We ran DFT (r2SCAN) on U2OsAl3 [P63/mmc] and found that its formation energy is -0.40 eV per atom.
When AuCuO₄Rb₂ [Amm2] is calculated with r2SCAN+rVV10 (remark: doubtful: it includes the strain energy of another functional's geometry), the formation energy is -1.03 eV per atom.